At the HSE06 level, Ga on Mg's site next to interstitial H in MgO (Fm-3m) shows a transition level above valence band (+2/0) of 4.12 eV, a transition level below conduction band (+2/0) of 2.43 eV, a transition level above valence band (0/-2) of 6.23 eV and a transition level below conduction band (0/-2) of 0.31 eV. At the r2SCAN level, interstitial F at the GaP/Si(001) interface (1.69 × 10¹⁴ atoms per square centimeter) shows a segregation energy (from the interior of Si) of -0.46 eV, a segregation energy (from the interior of GaP) of -0.53 eV and a partition energy (inside GaP less inside Si) of 0.08 eV. According to PET-MAD-S 1.6 (machine-learned potential), HgCdS2 (#5) (ε_biax = -1.2% in the (010) plane) has a volume of 22 Å³ per atom. At the r2SCAN level, CuPt3Sc4 (#6) shows a volume of 18 Å³ per atom. At the HSE06 level, Al2GaLa2Ge (#187) (ε_biax = +0.5% in the (0001) plane) (remark: without LO-TO splitting) shows a highest zone-center phonon of 346 cm⁻¹. At the r2SCAN+U+rVV10 level, NiK2Cl4 (#139) shows an energy above hull of 10 meV/atom and a density of 2.64 g/cm³. According to MACE-MPA-0 (machine-learned potential), a (001) slab of Cu8Pt2Rh (#12) (11.1 Å thin film) has a surface energy of 1.7 J/m². At the BEEF-vdW level, Co3LuB2 (#191) shows a formation energy of -0.5 eV per atom. At the r2SCAN level, a (100) slab of MoLa3N5 (#140) (terminated by La over 2 N, from the bulk band edges) shows a surface electron affinity of 0.9 eV. According to the Bethe-Salpeter equation (on r2SCAN's bands), Na2N2O3 (#2) (gap: G0W0) has a binding energy of the lowest singlet exciton by the Bethe-Salpeter equation of 2.316 eV, a separation of the lowest singlet from the first that isn't dark of 0.000 meV and a height of the lowest singlet exciton above the lowest triplet of 1860.7 meV. According to r2SCAN+U, Bi2FeGaO6 (Cm) has a mean Bader charge (Bi) of 1.94 e, a mean Bader charge (Fe) of 1.86 e, a mean Bader charge (Ga) of 1.96 e and a mean Bader charge (O) of -1.28 e. According to r2SCAN, In 3d in luzonite-type Ga3InP4 (reference: indium, in space group 139) has a binding energy from the valence band top of 443.70 eV, a binding energy shift of -0.20 eV, an initial state part of the shift of -0.79 eV and a screening part of the shift of 0.59 eV.